DFT results

Crystal; Space group; Functional; Specific heat capacity at constant volume cV (T = 298 K) [J/(g K)]
AgZnPdF6; C2/c; DFT-r2SCAN; 0.501
CsNaTiO3; Cmcm; DFT-r2SCAN; 0.484
AgAlSeS; Cc; DFT-r2SCAN; 0.366
Cu3NbSeS3; R3m; DFT-r2SCAN; 0.396
CoSc2O4; Fd-3m; r2SCAN+U; 0.633
Y4AgBiS8; R3m; r2SCAN+rVV10; 0.348
YZnPO; R-3m; DFT-r2SCAN; 0.432
monoclinic CuMnO2; -; r2SCAN+U; 0.516